Simulation summary

## ZnOs2O6 (#136)
r2SCAN meta-GGA results
energy above hull: 0.0 meV/atom
cohesive energy: 5.10 eV/atom
density: 9.23 g/cm³
formation energy with spin-orbit coupling: -1.240 eV/atom

## La2NiAg (P4/mmm)
r2SCAN meta-GGA results
wavelength (dip in reflectance): 420 nm
reflectance (dip in reflectance): 44 %